Cr1 O12 P3 Ti1 Zn1 (space group R3c) / r2SCAN+U / site moments (Cr): 2.38 μB